Calculated properties

Heusler VRu2Ga, neutral gallium antisite on the vanadium site, 32-atom simulation cell, with respect to the elemental phases by hybrid DFT (HSE06) (remark: doubtful: it includes the strain energy of another functional's geometry) -> defect formation enthalpy ΔHf 1.18 eV